Simulation summary

[r2SCAN] ZrTa4Mn5 (space group P4/mmm): average volume per atom = 14 Å^3/atom
[revTPSS] SrGaSb (strontium gallium antimonide) (space group P3m1, #156): enthalpy of formation = -0.7 eV/atom
[r2SCAN] Y₂Pd₃AlSi₄ (yttrium palladium aluminum silicide) (space group P4̄m2, #115): ε″ (interband, 3 eV) = 13, ε″ (interband, 5 eV) = 8.2
[r2SCAN+rVV10] Rb₂Li₂USe₄ (rubidium lithium uranium selenide) (space group C2/m, #12): EFG V_zz (Rb) = -2.03 ×10²¹ V/m², quadrupole asymmetry parameter for rubidium = 0.09, magnitude of C_Q(Rb) = 6.54 MHz, highest zero-field quadrupole resonance frequency of the Rb nuclei = 3.28 MHz, EFG V_zz (Li) = -0.036 ×10²¹ V/m², quadrupole asymmetry parameter for lithium = 0.54
[r2SCAN+rVV10] CsLiTlSb (cesium lithium thallium antimonide) (space group R3m, #160): density of states effective mass for electrons = 1.1 m0, effective density of states for electrons at room temperature = 3.1e+19 cm^-3, E_CB2 − E_CB1 = 1.31 eV, hole eff. mass = 0.47 m0, valence-band density-of-states effective mass = 1.4 m0, N_V (300 K) = 4.1e+19 cm^-3
[r2SCAN+rVV10] ReTi₂S₃Se₃ (space group Cm, #8): average volume per atom = 20 Å^3/atom
[r2SCAN] BaSrAuGa (space group Amm2): density of states at the Fermi energy including spin-orbit interaction = 0.78 per eV per atom
[r2SCAN] Nb-Fe-Co-Zn compound NbFeCoZn (space group F4̄3m, #216): mean atomic spin moment of iron including its induced spin density = 1.65 μB, mean atomic spin moment of cobalt including its induced spin density = 1.08 μB
[r2SCAN] UReB₃ (uranium rhenium boride) (space group P6₃/mmc, #194): compression modulus = 250 GPa
[RS-DDH] Hg₂Li₂RbCsS₄ (space group Cmm2, #35): theoretical direct band gap = 4.484 eV
[PBEsol] MgCu₂PbTe₄ (magnesium copper lead telluride) (space group I4̄2m, #121): lowest optical phonon frequency at Γ (imaginary shown as negative) = 39.28 cm⁻¹
[r2SCAN+U] Y₃VO₆ (yttrium vanadium oxide) (space group R3̄, #148), T/K = 600: third- to second-order force ratio F_3/F_2 in percent at classical thermal displacements = 20, percentage of the inverse lifetime of heat-carrying phonons due to four-phonon collisions = 5, percentage of κ_lat carried by phonon coherences = 32
[HSE06+D3] YTeBr (space group Pmmn), temperature: 300: phonon thermal conductivity in the direction of highest conductivity at room temperature from HSE06 Boltzmann transport calculations = 5.65 W/(m·K), directionally averaged lattice thermal conductivity κ_L of the isotopically pure crystal at room temperature from the HSE06 phonon BTE = 4.06 W/(m·K), HSE06-BTE ratio of four-phonon to total scattering for heat-conducting modes at room temperature = 19.0 %, phonon mean-free-path at a normalised accumulated thermal conductivity of 0.5 at room temperature (Peierls–Boltzmann equation, HSE06) = 17.4 nm, HSE06 lattice thermal conductivity in the a direction at room temperature from the phonon BTE = 5.30 W/(m·K), phononic thermal conductivity κ_ph parallel to the crystallographic b axis at room temperature from the BTE at the HSE06 level = 5.65 W/(m·K)
[dielectric-dependent PBE0] 4H-SiC/a-Sr₀.₈Ga₀.₂O₁.₁ interface (remark: a learned potential made the glass): theoretical forbidden gap width of the dielectric = 4.798 eV
[r2SCAN] Mg-In-Al compound Mg₉In₂Al (space group P4/mmm, #123), neutral Mg antisite on the In site (Mg_{In}), 48-atom supercell: DOS near E_F (about ±0.4 eV) = 0.379 states/eV per atom
[SevenNet-l3i5 (machine-learned potential)] BeZn₃Te₄ (beryllium zinc telluride) (space group P4̄m2, #115), (100) plane strained biaxially by +1.2%: average volume per atom = 28 Å^3/atom
[a learned potential, on a structure that the potential relaxed and DFT didn't] Hf₂TiHg₃B₄ (hafnium titanium mercury boride) (space group P3̄m1, #164): equilibrium volume V_0 from ML force field relaxation only (no DFT relaxation) = 13.76 Å^3/atom, ΔE_f with both energy and relaxation from an ML potential instead of DFT = -0.668 eV/atom, ΔE_MLIP vs. competing phases (MLIP-relaxed, not DFT-relaxed) = 25 meV per atom
[HSE06] Hf3Pt2NiAl3 (space group P-62m), +2.4% uniaxial strain along [0001]: theoretical bandgap energy = 0.0 eV
[r2SCAN+rVV10] Ba₆TeSe₅ (space group C2/m, #12), T/K = 600: median phonon mean free path for heat conduction = 16 nm, median speed of heat-carrying phonons = 1.7 km/s, median phonon lifetime (heat-carrying modes) = 8.4 ps
[r2SCAN] Zr₅Sb₃P (space group P6₃/mcm, #193): unscreened plasma energy of the conduction electrons = 2.94 eV, unscreened plasma energy (minimum over polarisation directions) = 2.68 eV, lowest volume plasmon energy E_p = 18.16 eV, LSPR quality factor −ε′/ε″ (λ = 633 nm) = 0.09, solar energy absorption of an opaque layer = 43 %, daylight transmittance of a 10 nm film = 25 %
[r2SCAN+rVV10] Rb2HgU3S8 (space group Cm): density of states at the Fermi energy including spin-orbit interaction = 0.22 per eV per atom
[r2SCAN with HSE06 band edges] BaZn₂As₂O₈ (space group P2₁/c, #14), N-for-O substitution (N_{O}), 4e site, x = 0.24, y = 0.08, z = 0.82, in the growth limit that most favours the defect: formation energy in the +1 charge state with the Fermi level at the valence band maximum = 2.71 eV, formation energy in the 0 charge state with the Fermi level at the valence band maximum = 3.75 eV, formation energy in the -1 charge state with the Fermi level at the valence band maximum = 6.57 eV
[r2SCAN+rVV10 with HSE06 band edges] ZnAl₂Se₄(001) deposited on Cu₂CdGeSe₄(001): valence band offset ΔE_v (positive if lower in Cu₂CdGeSe₄) = -0.776 eV, conduction band offset ΔE_c (positive if lower in Cu₂CdGeSe₄) = 1.63 eV
[r2SCAN] LiAg₅Cl₈ (lithium silver chloride) (space group I4̄, #82): unscreened plasma energy of the conduction electrons = 1.80 eV, unscreened plasma energy (minimum over polarisation directions) = 1.15 eV, lowest volume plasmon energy E_p = 1.65 eV, width Δ(ħω) of the transparency band above the plasmon = 3.18 eV, solar energy absorption of an opaque layer = 78 %, daylight transmittance of a 10 nm film = 89 %